{"formula": "B1 ZnO", "xc": "PBEsol+D3(BJ)", "volume of the unit cell [Å³]": 76.48, "number of atoms in the cell": 8}
{"formula": "SnPb3STeSe2", "sg": "Pmm2", "xc": "GGA-PBEsol", "volume of the unit cell [Å³]": 230.2, "number of atoms in the cell": 8}
{"formula": "Ta2VFeCo2", "sg": "C2/m", "xc": "PET-OMat-S (machine-learned potential)", "volume of the unit cell (Z = 2) [Å³]": 158.9}
{"formula": "CuGe2As3", "sg": "Cc", "xc": "r²SCAN", "volume of the unit cell (24 atoms) [Å³]": 527.0, "volume per atom [Å³]": 21.96}
{"formula": "ZnTi9S16", "sg": "Pc", "xc": "r²SCAN", "volume of the unit cell [Å³]": 968.8, "number of atoms in the cell": 52}
{"formula": "LaAg2", "sg": "P6/mmm", "xc": "GGA-PBEsol", "volume of the unit cell (3 atoms) [Å³]": 70.21}
{"formula": "CaY3Zn4", "sg": "P4/mmm", "xc": "r²SCAN", "volume of the unit cell (Z = 1) [Å³]": 183.4}
{"formula": "BaAl4Se7", "sg": "Pc", "xc": "vdW-DF3-opt2", "volume of the unit cell [Å³]": 626.2, "number of atoms in the cell": 24}
{"formula": "Ba2Hf5Be12", "sg": "R-3m", "xc": "r²SCAN", "volume of the unit cell (hexagonal axes, Z = 3) [Å³]": 944.5}
{"formula": "TiTaTe4", "sg": "P2/m", "xc": "r2SCAN+rVV10", "volume of the unit cell [Å³]": 164.5, "number of formula units Z": 1, "volume per atom [Å³]": 27.41}
{"formula": "Li2CdSiSeSTe2", "sg": "Cm", "xc": "r2SCAN+D3(BJ)", "volume of the unit cell [Å³]": 407.7, "number of formula units Z": 2}
{"formula": "Li2CoI4", "sg": "I-42m", "xc": "r2SCAN+U+rVV10", "volume of the unit cell (14 atoms) [Å³]": 479.5}
{"formula": "Lu2ZrO5", "sg": "P1", "xc": "r²SCAN", "volume of the unit cell (24 atoms) [Å³]": 312.5}
{"formula": "Ni9ZnBi2", "sg": "P4/mmm", "xc": "r²SCAN", "volume of the unit cell (12 atoms) [Å³]": 152.6}
{"formula": "LiNbO3-type LiUO3", "xc": "r²SCAN", "volume of the unit cell (hexagonal axes) [Å³]": 383.1, "number of formula units Z": 6}
{"formula": "TlInSi2Se6", "sg": "P1", "xc": "r2SCAN+rVV10", "volume of the unit cell [Å³]": 541.6, "number of atoms in the cell": 20}